DFT results

PET-MAD-S 1.6 (machine-learned potential) predicts that In7PAs6 in R3 has a volume of the unit cell (hexagonal axes, Z = 3) of 1176 Å³.
SOGGA predicts that Ca6Mg2C in Fm-3m, #225 has a volume of the unit cell (36 atoms) of 1122 Å³.
r2SCAN meta-GGA gives Ta16CuS4 in P-42m a volume of the unit cell of 365.6 Å³ and a number of atoms in the cell of 21.
r²SCAN+rVV10 predicts that NbMoSe4 in Cmm2, #35 has a volume of the unit cell (12 atoms) of 258.7 Å³.